Within MACE-MPA-0 (machine-learned potential), YTiSe (P4/nmm) is found to have a lowest zone-center optical phonon frequency (negative if imaginary) of 61.51 cm-1.
monoclinic Ba5Te3SSe (Cm) (+5.4% [001]/[010] shear strain) was studied in PET-OMAD-S (machine-learned potential), where its lowest zone-center optical phonon frequency (negative if imaginary) equals 42.88 cm-1.
Within HSE06, trigonal barium iridium tin oxide (BaIrSnO6) (P312) (lattice fixed to that of BaIrGeO6) is found to have a lowest zone-center optical phonon frequency (negative if imaginary) of 97.97 cm-1.
rhombohedral Ga2Al3PBi4 (R3m) was studied in PET-OMat-S (machine-learned potential), where its lowest zone-center optical phonon frequency (negative if imaginary) equals 25.87 cm-1.
Within r²SCAN, tetragonal Cs2MoOF5 (I4mm) is found to have a lowest zone-center optical phonon frequency (negative if imaginary) of 55.73 cm-1.
Within EAM (force field), monoclinic intermetallic AgCuAl2 (Cm) (remark: doubtful: it relaxed to a cell whose proportions differ from the given one's by over 8%) is found to have a lowest zone-center optical phonon frequency (negative if imaginary) of 93.67 cm-1.
Within r²SCAN, trigonal SrZnS2O8 (P-3m1) is found to have a lowest zone-center optical phonon frequency (negative if imaginary) of -91.54 cm-1.
Within HSE06, trigonal Hf2N (dihafnium nitride) (P-3m1) is found to have a lowest zone-center optical phonon frequency (negative if imaginary) of 117.4 cm-1.
Pt7Ag2 (P-31m) was studied in EAM (force field), where its lowest zone-center optical phonon frequency (negative if imaginary) equals 64.50 cm-1.
tetragonal intermetallic Nb3Mn2Fe (P4/mmm) was studied in PBEsol, where its lowest zone-center optical phonon frequency (negative if imaginary) equals 90.09 cm-1.
Na2WO2F4 (C2/m) was studied in PET-OMat-S (machine-learned potential), where its lowest zone-center optical phonon frequency (negative if imaginary) equals -81.25 cm-1.
rhombohedral scandium zinc tin oxide (Sc2ZnSnO6) (R3) was studied in r2SCAN+D3(BJ), where its lowest zone-center optical phonon frequency (negative if imaginary) equals 120.1 cm-1, its average ε_∞ equals 4.285, its n_∞ (orientational average) equals 2.070 and its optical anisotropy Δn (n_e − n_o) equals -0.054.
Within PBEsol, tetragonal intermetallic ScPtPd2 (P4/mmm) is found to have a lowest zone-center optical phonon frequency (negative if imaginary) of 130.2 cm-1.
cubic barium scandium ruthenium oxide (Ba2ScRuO6) (Fm-3m) was studied in SevenNet-0 (machine-learned potential) (remark: not the ground state), where its lowest zone-center optical phonon frequency (negative if imaginary) equals 105.1 cm-1.
rhombohedral magnesium zinc oxide (Mg4ZnO5) (R-3m) was studied in rigid-ion Morse (force field), where its lowest zone-center optical phonon frequency (negative if imaginary) equals 112.8 cm-1.
BiCuSeO (P4/nmm) (-1.5% biaxial strain in the (001) plane) was studied in PBEsol, where its lowest zone-center optical phonon frequency (negative if imaginary) equals 57.34 cm-1, its mean κ_lat (T = 300 K) equals 2.243 W/m-K, its basal-plane (⊥ c) lattice thermal conductivity at T = 300 K equals 2.815 W/m-K, its κ_ph ∥ c at 300 K equals 1.098 W/m-K and its average lattice thermal conductivity of the isotopically pure crystal at 300 K equals 2.246 W/m-K. Measurements on BiCuSeO (P4/nmm) find a thermal conductivity of 0.6 W/(m K) (polycrystal, 298 K, lattice part, undoped) and a thermal conductivity of 0.9 W/(m K) (298 K, undoped, total). Measurements on BiCuSeO (ZrCuSiAs type, P4/nmm) find a thermal conductivity of 0.6 W/(m K) (298 K, undoped).
Within PET-OMat-S (machine-learned potential), tetragonal intermetallic W2Ir3Zn (P4/mmm) is found to have a lowest zone-center optical phonon frequency (negative if imaginary) of 69.87 cm-1.
Within r²SCAN, monoclinic barium tantalum niobium oxide (BaTaNbO6) (Cm) (uniaxially strained by +1.5% along [001]) is found to have a lowest zone-center optical phonon frequency (negative if imaginary) of 82.42 cm-1, an average ε_∞ of 3.753 and a n_∞ (orientational average) of 1.937.
Within EAM (force field), orthorhombic intermetallic Pt4AgTiCu4 (Pmmm) (at 10 GPa) is found to have a lowest zone-center optical phonon frequency (negative if imaginary) of 34.01 cm-1.
tetragonal intermetallic Zr2TiAg (P4/mmm) was studied in r²SCAN, where its lowest zone-center optical phonon frequency (negative if imaginary) equals 101.5 cm-1.
Within r²SCAN, CaF2 (P-62m) is found to have a lowest zone-center optical phonon frequency (negative if imaginary) of 83.36 cm-1, an average ε_∞ of 2.351, a n_∞ (orientational average) of 1.533 and an optical anisotropy Δn (n_e − n_o) of -0.014. Experiment gives CaF2 (Fm-3m) a size of the birefringence of 0.0025 (evaporated film, from columnar microstructure, optic axis normal to film). Experiment gives CaF2 (fluorite, Fm-3m) an electronic permittivity of 2.06 (above 10^12 Hz) and a refractive index of 1.431 (at 760.8 nm, 293 K).
α-diplatinum silicide (+1.8% [110]/[001] shear strain) was studied in r²SCAN, where its lowest zone-center optical phonon frequency (negative if imaginary) equals 136.3 cm-1.
trigonal yttrium zirconium nitride (Y2ZrN3) (P-3m1) was studied in HSE06, where its lowest zone-center optical phonon frequency (negative if imaginary) equals 134.2 cm-1.
Sb2SSeTe (P21/m) was studied in LDA, where its lowest zone-center optical phonon frequency (negative if imaginary) equals 51.99 cm-1.